Simulation summary

monoclinic SrAg₂GeSe₂S₂ in C2 by r2SCAN meta-GGA → entropy of lattice vibrations at 50 K 64.0 J/(mol K), entropy of lattice vibrations at 100 K 144.0 J/(mol K), entropy of lattice vibrations at 200 K 255.2 J/(mol K), entropy of lattice vibrations at 298 K 328.8 J/(mol K), entropy of lattice vibrations at 600 K 464.0 J/(mol K), entropy of lattice vibrations at 1000 K 564.8 J/(mol K)
LaGaBi2 in P6/mmm by r²SCAN+rVV10 → CV,m at 50 K 58.8 J/(mol K), CV,m at 100 K 84.4 J/(mol K), CV,m at 200 K 95.2 J/(mol K), CV,m at 298 K 97.6 J/(mol K), CV,m at 600 K 99.2 J/(mol K), CV,m at 1000 K 99.6 J/(mol K)
LaCo2 in R3m by r2SCAN meta-GGA → formation energy relative to the convex hull 117 meV per atom, cohesion energy 4.39 eV/atom, density of states at the Fermi level 0.57 per eV per atom, γ_bare 4.05 mJ/(mol K²), density 8.48 g/cc
tetragonal Ta₄FeZn in P4/mmm by PBEsol+DMFT → γ 16.134 mJ/(mol K²)
rhombohedral SrZrSb₂ in R3̄m by r²SCAN+rVV10 → formation energy relative to the convex hull 0.0 meV per atom, cohesion energy 4.39 eV/atom, density of states at the Fermi level 0.19 per eV per atom, γ_bare 1.80 mJ/(mol K²), density 5.85 g/cc, SOC-corrected formation energy -1.018 eV/atom
tetragonal Hf₂RhAu₃ in P4mm by PBEsol+DMFT → γ 6.762 mJ/(mol K²)
Ni10Sn5P3 in P-1 by r2SCAN meta-GGA → formation energy relative to the convex hull 0.0 meV per atom, cohesion energy 4.43 eV/atom, density of states at the Fermi level 0.39 per eV per atom, γ_bare 16.6 mJ/(mol K²), density 8.22 g/cc, SOC-corrected formation energy -0.369 eV/atom
HfTa5Nb6 in Immm by r2SCAN meta-GGA → formation energy relative to the convex hull 35 meV per atom, cohesion energy 7.03 eV/atom, density of states at the Fermi level 1.39 per eV per atom, γ_bare 39.4 mJ/(mol K²), density 12.38 g/cc, SOC-corrected formation energy 0.024 eV/atom
orthorhombic Hg₃CdTe₄ in Pmn2₁ by r²SCAN+rVV10 → entropy of lattice vibrations at 50 K 119.2 J/(mol K), entropy of lattice vibrations at 100 K 221.6 J/(mol K), entropy of lattice vibrations at 200 K 348.0 J/(mol K), entropy of lattice vibrations at 298 K 425.6 J/(mol K), entropy of lattice vibrations at 600 K 563.2 J/(mol K), entropy of lattice vibrations at 1000 K 664.8 J/(mol K)
TaCl4F in I-4 by r²SCAN+rVV10 → entropy of lattice vibrations at 50 K 37.8 J/(mol K), entropy of lattice vibrations at 100 K 84.6 J/(mol K), entropy of lattice vibrations at 200 K 156.6 J/(mol K), entropy of lattice vibrations at 298 K 208.2 J/(mol K), entropy of lattice vibrations at 600 K 306.6 J/(mol K), entropy of lattice vibrations at 1000 K 381.6 J/(mol K)
rhombohedral Ca₃Au₂Al₇ in R3̄m by r2SCAN meta-GGA → formation energy relative to the convex hull 41 meV per atom, cohesion energy 3.67 eV/atom, density of states at the Fermi level 0.38 per eV per atom, γ_bare 10.8 mJ/(mol K²), density 4.85 g/cc, SOC-corrected formation energy -0.491 eV/atom
NbMo5 in C2/m by PBEsol+DMFT → γ 8.556 mJ/(mol K²)
orthorhombic Sc₄GeC₂ in Cmcm by r2SCAN meta-GGA → formation energy relative to the convex hull 40 meV per atom, cohesion energy 5.77 eV/atom, density of states at the Fermi level 0.24 per eV per atom, γ_bare 3.92 mJ/(mol K²), density 4.03 g/cc
tetragonal Nb₂GeSiSb₂ in P4̄m2 by r2SCAN meta-GGA → formation energy relative to the convex hull 6 meV per atom, cohesion energy 4.83 eV/atom, density of states at the Fermi level 0.17 per eV per atom, γ_bare 2.46 mJ/(mol K²), density 7.85 g/cc, SOC-corrected formation energy -0.410 eV/atom
monoclinic CsRbSnTeS₂ in C2/m by r²SCAN+rVV10 → CV,m at 50 K 81.0 J/(mol K), CV,m at 100 K 114.0 J/(mol K), CV,m at 200 K 136.2 J/(mol K), CV,m at 298 K 142.8 J/(mol K), CV,m at 600 K 147.6 J/(mol K), CV,m at 1000 K 148.8 J/(mol K)
tetragonal Pd₁₂Au₃Bi in P4/mmm by r2SCAN meta-GGA → formation energy relative to the convex hull 13 meV per atom, cohesion energy 3.97 eV/atom, density of states at the Fermi level 1.00 per eV per atom, γ_bare 37.6 mJ/(mol K²), density 13.52 g/cc, SOC-corrected formation energy -0.097 eV/atom
a-Zr₀.₅Ti₀.₃₆Bi₀.₁₄Ox by r²SCAN+rVV10 (remark: a learned potential made the glass) → vibrational contribution to the entropy at room temperature 2.32 k_B per atom, zero-point vibrational energy (ZPVE) 68.3 meV per atom
monoclinic AuRhGe₂S₆ in Pc by PET-MAD, harmonic, on a structure that the potential relaxed and DFT didn't → upper-to-lower edge frequency ratio of the lowest phonon band gap (machine-learning potential, 1 if no gap) 1.09, zero-point energy from a machine-learned potential 42.6 meV per atom, vibrational entropy at 298 K from a machine-learning potential 294 J/(mol K)
SrPd3O4 in Pm-3n by r2SCAN meta-GGA → formation energy relative to the convex hull 0.0 meV per atom, cohesion energy 4.49 eV/atom, density of states at the Fermi level 0.14 per eV per atom, γ_bare 2.56 mJ/(mol K²), density 7.83 g/cc
trigonal IrCo₄Ag₃ in P3m1 by PBEsol+DMFT → γ 96.08 mJ/(mol K²)
tetragonal NiRhCu₂ in P4mm by r2SCAN meta-GGA → formation energy relative to the convex hull 40 meV per atom, cohesion energy 4.43 eV/atom, density of states at the Fermi level 0.59 per eV per atom, γ_bare 5.52 mJ/(mol K²), density 10.04 g/cc
Cs3In2Cl9 in R-3c by r²SCAN+rVV10 → entropy of lattice vibrations at 50 K 111 J/(mol K), entropy of lattice vibrations at 100 K 258 J/(mol K), entropy of lattice vibrations at 200 K 458 J/(mol K), entropy of lattice vibrations at 298 K 589 J/(mol K), entropy of lattice vibrations at 600 K 827 J/(mol K), entropy of lattice vibrations at 1000 K 1004 J/(mol K)
Ba2SbTeSe5 in Cmc21 by r²SCAN+rVV10 → formation energy relative to the convex hull 54 meV per atom, cohesion energy 3.74 eV/atom, density of states at the Fermi level 0.11 per eV per atom, γ_bare 2.34 mJ/(mol K²), density 5.42 g/cc, SOC-corrected formation energy -1.152 eV/atom
cubic TiReCo₄ in F4̄3m by PBEsol+DMFT → γ 40.200 mJ/(mol K²)
rhombohedral Mn₂Sn(PO₄)₃ in R3̄c by r²SCAN+U → formation energy relative to the convex hull 112 meV per atom, density of states at the Fermi level 0.16 per eV per atom, γ_bare 6.7 mJ/(mol K²), density 3.81 g/cc, SOC-corrected formation energy -2.232 eV/atom
Pd6Cu5Ag in Cmmm by r2SCAN meta-GGA → formation energy relative to the convex hull 34 meV per atom, cohesion energy 3.99 eV/atom, density of states at the Fermi level 0.44 per eV per atom, γ_bare 12.4 mJ/(mol K²), density 10.71 g/cc
trigonal Fe₂Pb in P3̄m1 by PBEsol+DMFT → γ 37.53 mJ/(mol K²)
WCr₂, film, in (001) orientation,, thickness ≈ 13 Å, V substituted for the outermost Cr by PBEsol+DMFT → γ 16.554 mJ/(mol K²)
Co3Ni in R-3m by PBEsol+DMFT → γ 62.64 mJ/(mol K²)
monoclinic Co₂Ni₂Ir in C2/m by r2SCAN meta-GGA → formation energy relative to the convex hull 37 meV per atom, cohesion energy 5.16 eV/atom, density of states at the Fermi level 0.81 per eV per atom, γ_bare 9.55 mJ/(mol K²), density 12.31 g/cc, SOC-corrected formation energy 0.013 eV/atom
orthorhombic GeS in Pnma by r²SCAN+rVV10 → entropy of lattice vibrations at 50 K 7.8 J/(mol K), entropy of lattice vibrations at 100 K 22.8 J/(mol K), entropy of lattice vibrations at 200 K 48.0 J/(mol K), entropy of lattice vibrations at 298 K 65.8 J/(mol K), entropy of lattice vibrations at 600 K 99.2 J/(mol K), entropy of lattice vibrations at 1000 K 124.4 J/(mol K); vs experimental value: standard entropy = 17 cal/(mol K) (298.15 K)
orthorhombic Ti₂NbAl₅ in Pmmm by r2SCAN meta-GGA → minimum optical phonon frequency ω_min at the Γ point (imaginary modes negative) 164.3 cm⁻¹, average linear thermal expansion coefficient at room temperature 8.884 ppm/°C, mean Gruneisen parameter ⟨γ⟩ (300 K) 1.455, constant-pressure heat capacity (Cp) at room temperature 179.76 J/(mol K), entropy S at T = 298.15 K 184.72 J/(mol K)